DFT results

Within DFT (r2SCAN), tetragonal VNi6In (P4/mmm) is found to have a volume of the unit cell (Z = 1) of 93.52 Å³ and a volume per atom of 11.69 Å³.
trigonal PbGe7 (P3m1) was studied in GFN1-xTB (tight binding), where its volume of the unit cell (8 atoms) equals 209.5 Å³ and its volume per atom equals 26.19 Å³.
Within r²SCAN+rVV10, monoclinic RhBi2 is found to have a volume of the unit cell of 293.6 Å³ and a number of formula units Z of 4.
Within PBEsol+SOC, trigonal Te is found to have a volume of the unit cell of 96.46 Å³, a number of atoms in the cell of 3 and a volume per atom of 32.15 Å³.
tetragonal VOF (P4_12_12) was studied in hybrid DFT (HSE06), where its volume of the unit cell (Z = 4) equals 131.4 Å³.
Within DFT (r2SCAN), orthorhombic CaSc2S4 (Cmcm) is found to have a volume of the unit cell of 582.1 Å³, a number of atoms in the cell of 28 and a volume per atom of 20.79 Å³.
lithium niobate-type ZnGeO3 was studied in SevenNet-l3i5+D3(BJ) (machine-learned potential), where its volume of the unit cell (hexagonal axes, Z = 6) equals 293.1 Å³.
Within DFT (r2SCAN), triclinic Cs4Co2VReN7 (P-1) is found to have a volume of the unit cell (Z = 2) of 607.8 Å³ and a volume per atom of 20.26 Å³.
monoclinic Ag2HgSnS2Te2 (C2) was studied in r²SCAN+D3(BJ), where its volume of the unit cell (16 atoms) equals 451.8 Å³.
Co3Au3Sn2 (Amm2) was studied in DFT (PBEsol), where its volume of the unit cell equals 258.1 Å³ and its number of formula units Z equals 2.
inverse spinel MgGa2O4 (Imma) was studied in DFT (PBE), where its volume of the unit cell (Z = 4) equals 294.2 Å³ and its volume per atom equals 10.51 Å³.
Within DFT (r2SCAN), orthorhombic Nb15AgB16 (Cmm2) is found to have a volume of the unit cell (64 atoms) of 732.2 Å³.
tetragonal ZrSe2 (P4_2/nmc) was studied in DFT (PBEsol), where its volume of the unit cell (Z = 2) equals 139.7 Å³ and its volume per atom equals 23.29 Å³.
Within PET-OMAD-S+D3(BJ) (machine-learned potential), orthorhombic RbKPdBr4 (Pmmm) is found to have a volume of the unit cell of 222.8 Å³ and a number of atoms in the cell of 7.
Sr2BiNbO6 (I4/m) was studied in DFT (r2SCAN), where its volume of the unit cell equals 296.3 Å³ and its number of formula units Z equals 2.
Within DFT (PBEsol), tetragonal InGa2AlSb4 (P-42m) is found to have a volume of the unit cell of 241.0 Å³ and a number of formula units Z of 1.